Simulation summary

With r²SCAN+D3, we obtain for β-Bi2Mo2O9 (remark: D3 may have made this false; the highest of several in any direction) a LO(Γ) frequency of 926 cm-1. With PBE0, we obtain for CdSiP2 chalcopyrite (remark: the highest of several in any direction) a LO(Γ) frequency of 518 cm-1.